Calculated properties

compound & space group & system & method & remark & result & measured \\
\hline
In$_{3}$TlPdNa & Pmma & - & a learned potential, quasi-harmonic to first order, on a structure that the potential relaxed and DFT didn't & - & average linear thermal expansion coefficient at 300 K (machine-learning potential) 21.7 10⁻⁶/K; thermodynamic Grüneisen parameter at 300 K computed with a machine-learned interatomic potential 1.85; MLIP-predicted isochoric thermal pressure coefficient at 300 K 3.24 MPa/K; α$_{a}$(300 K) from a machine-learned interatomic potential 24.9 10⁻⁶/K; linear thermal expansivity parallel to b at T = 300 K (machine-learned force field) 21.6 10⁻⁶/K; coefficient of linear thermal expansion parallel to c at 300 K (machine learning force field) 18.7 10⁻⁶/K & - \\
TiN (titanium mononitride) & - & under an applied pressure of 4.5 GPa & RPBE & - & DOS near E$_{F}$ (about ±0.2 eV) 0.433 states/eV per atom; ⟨v$_{F}$⟩ 6.880 10⁵ m/s; free-carrier plasma energy averaged over all directions 7.600 eV; ρ$_{0λ}$ averaged over transport directions 6.076 10⁻¹⁶ Ω m² & TiN (Fm-3m) at ambient pressure: plasma energy 7 eV \\
GaCoLiH$_{5}$ & P4/nmm & - & r2SCAN & - & formation energy from the elements -0.10 eV atom⁻¹ & - \\
Pd$_{4}$LiP$_{2}$ & Cmmm & - & r²SCAN+rVV10 & - & volumetric mass density 7.78 g/cm3; E$_{coh}$ per atom 4.35 eV atom⁻¹; Fermi-level density of states 0.326 per eV per atom & - \\
Rb6IBr5 & C2/m & - & HSE06@PBE & - & calculated band gap 4.79 eV & - \\
ordered Ge$_{0.25}$Si$_{0.75}$ & R3m & - & HSE06@PBE & - & calculated band gap 1.05 eV & - \\
Pd$_{2}$Sb & Pnma & - & r2SCAN & - & net magnetization 0.00 μB per atom & - \\
CoCrO$_{4}$ (cobalt(II) chromate) & I$\bar{4}$ & - & r²SCAN+U & - & volumetric mass density 2.42 g/cm3; energy above the convex hull of competing phases 82 meV/atom & CoCrO4 (phase not stated): density 4 g/cm³ (298 K) \\
PtRuW$_{2}$ & Pmm2 & - & PBEsol & - & Hill-averaged Poisson ratio 0.282; longitudinal sound speed in the polycrystalline material 5.436 km/s; polycrystalline shear wave velocity 2.995 km/s; θ$_{D}$^el 405.1 K & - \\
GeSi$_{6}$C$_{7}$ & Cmc2$_{1}$ & - & HSE06 & - & calculated smallest direct gap 3.49 eV & - \\
LiAlH$_{4}$ (lithium aluminium hydride) & P$\bar{4}$3m & biaxial ε$_{∥}$ = +0.75%, (110) plane & WC & - & calculated band gap 3.62 eV & - \\
TaCu$_{2}$AgS$_{4}$ & P$\bar{4}$2m & - & HSE06 & - & calculated smallest direct gap 3.36 eV & - \\
NiAl2 & P-62m & - & r2SCAN & - & volumetric mass density 4.76 g/cm3; E$_{coh}$ per atom 4.39 eV atom⁻¹; Fermi-level density of states 0.36 per eV per atom & - \\
CdPbSe2 & P-4m2 & - & r²SCAN+SOC & doubtful: it includes the strain energy of another functional's geometry & formation energy from the elements -0.52 eV atom⁻¹ & - \\
Hg2B2O5 & P-1 & - & HSE06 & - & calculated smallest direct gap 4.08 eV & - \\
RbAuF$_{4}$ (rubidium tetrafluoroaurate) & I4/mcm & - & PBE0 & - & calculated band gap 5.66 eV & - \\
gallium-I & - & uniaxial strain ε = -1% along [100] & PBE & doubtful & strain-induced change in total energy 0.326 meV/atom & - \\
RhMnGe & Pnma & - & r2SCAN & - & transport spin polarization for the optimal current direction 0.0 %; maximal altermagnetic spin-splitting energy 0.00 eV; avg. altermagnetic splitting ΔE$_{avg}$ 0.000 eV; stabilization energy of the best altermagnetic state over the best non-altermagnetic state -65.3 meV per magnetic atom & - \\
CuAgIrRu & P3m1 & - & PBEsol & - & lowest ω$_{opt}$(Γ) (< 0 if imaginary) 59.04 1/cm; basal-plane resistivity due to electron-phonon scattering at 300 K 11.99 uOhm cm; phonon-limited resistivity along the c axis at 300 K 16.82 uOhm cm; total EPC strength λ 0.399; conduction-electron mean free path at 300 K 6.686 nm & - \\
PdNiK$_{2}$F$_{6}$ & R32 & - & r²SCAN+U & - & volumetric mass density 4.20 g/cm3; energy above the convex hull of competing phases 6 meV/atom & - \\
CaRh3B2 & P6/mmm & - & r2SCAN & - & volumetric mass density 7.88 g/cm3; energy above the convex hull of competing phases -9 meV/atom; E$_{coh}$ per atom 5.80 eV atom⁻¹; Fermi-level density of states 0.18 per eV per atom & - \\
ordered In$_{0.5}$Al$_{0.5}$N & R3m & - & PET-OMAD-S (machine-learned potential) & without LO-TO splitting & maximum zone-center phonon frequency (no LO-TO splitting) 713 1/cm & - \\
Sr$_{2}$SiO$_{4}$ (strontium orthosilicate) & I4/mmm & - & PBE & - & net magnetization 0.00 μB per atom & - \\
Ti$_{2}$LiS$_{4}$ & P3m1 & - & vdW-DF-cx & - & calculated band gap 0.00 eV & - \\
ordered Ta$_{0.5}$Nb$_{0.5}$Mo & Cmm2 & - & PET-OMAD-S (machine-learned potential) & - & lowest ω$_{opt}$(Γ) (< 0 if imaginary) 88.39 1/cm & - \\
Bi$_{3}$EuCaLi$_{5}$ & I4mm & - & r²SCAN+rVV10 & - & G-modulus 26 GPa; Young's modulus E 62 GPa & - \\
half-Heusler RuVSb & F$\bar{4}$3m & - & PBE & - & volumetric mass density 8.25 g/cm3; energy above the convex hull of competing phases 39 meV/atom; E$_{coh}$ per atom 5.15 eV atom⁻¹ & - \\
FeP$_{3}$ & Pnma & - & r2SCAN & - & net magnetization 0.00 μB per atom & - \\
SnCd$_{3}$Se$_{5}$ & C222 & - & r²SCAN+rVV10, averaged at 300 K & - & mean hole effective mass m$_{h}$* 1.02 m0 & - \\
SnSi7 & R3m & - & GFN1-xTB (tight binding) & doubtful: the gap is so narrow that the bands may be crossed or inverted & calculated minimum direct band gap 0.568 eV & - \\
Nd$_{4}$As$_{5}$Te$_{3}$ & Pm & - & r²SCAN+rVV10 & 4f moments left out & net magnetization 0.00 μB per atom & - \\
MnMgBr$_{6}$ & R$\bar{3}$ & - & r²SCAN+rVV10 & - & net magnetization 0.38 μB per atom & - \\